| Crystal | Symmetry | Method | Result |
|---|---|---|---|
| monoclinic KSb | P21/c, monoclinic | PET-OMat-S (machine-learned potential) | cell volume V 639.8 Å³; number of atoms in the cell 16 |
| monoclinic InGaBr4 | P2/c, monoclinic | r2SCAN | cell volume V 854.6 Å³; number of formula units Z 4 |
| Mo2TcSe | P4/nmm | r2SCAN | cell volume V (Z = 2) 136.2 Å³ |
| tetragonal Pd5SnPb | P4/mmm, tetragonal | r2SCAN | cell volume V (Z = 1) 125.5 Å³ |
| orthorhombic Al2Ga2N2AsSb | Pmm2, orthorhombic | LDA | cell volume V 138.4 Å³; number of atoms in the cell 8 |
| monoclinic TiPtTe4 | P2/m, monoclinic | rev-vdW-DF2 | cell volume V (Z = 1) 159.8 Å³; volume per atom 26.64 Å³ |
| tetragonal Hf2ZrGeO8 | I-42m, tetragonal | MACE-MPA-0 (machine-learned potential) | cell volume V (Z = 2) 267.1 Å³ |
| BaCo2P2 | I4/mmm | r2SCAN | cell volume V 178.6 Å³; number of formula units Z 2; volume per atom 17.86 Å³ |
| SrCa2Cu3O6 | C2/m | HSE12s+SOC | cell volume V (Z = 2) 290.1 Å³; volume per atom 12.09 Å³ |
| triclinic K2CuAl13Te20 | P1, triclinic | r2SCAN+rVV10 | cell volume V (36 atoms) 1154 Å³; volume per atom 32.06 Å³ |
| orthorhombic NiGe | Pnma | PBE | cell volume V (8 atoms) 109.7 Å³ |
| tetragonal Li2MgGeSe4 | I-4, tetragonal | r2SCAN+SOC | cell volume V 390.8 Å³; number of formula units Z 2 |
| orthorhombic CaAuZn2Ga | Fmm2, orthorhombic | r2SCAN+SOC | cell volume V 387.0 Å³; number of formula units Z 4 |
| alpha-NaFeO2-type potassium bismuth sulfide | - | PET-OMat-S (machine-learned potential) | cell volume V (hexagonal axes) 334.1 Å³; number of formula units Z 3 |
| hexagonal Ba4CuAsS3 | P63/mmc, hexagonal | r2SCAN | cell volume V 546.5 Å³; number of formula units Z 2 |
| rhombohedral SrTi2B2O7 | R32, rhombohedral | PBEsol | cell volume V (hexagonal axes) 562.4 Å³; number of formula units Z 3; volume per atom 15.62 Å³ |